First-principles data

With PBEsol+DMFT at 600 K with U = 6.7 eV and a fixed double counting, we obtain for tetragonal intermetallic NiPd3Zn (P4/nmm) (u: 6.7, double counting: fixed, kelvin: 600) a magnetic-ion contribution to the states at the poorer edge of the DMFT gap (0 if there is no gap or a wide band sets it) of 0.0 %.

Calculations on NiPdO2 (R-3m) (double counting: following, kelvin: 600) with PBEsol+DMFT at 600 K yield a magnetic-ion contribution to the states at the poorer edge of the DMFT gap (0 if there is no gap or a wide band sets it) of 0.0 %.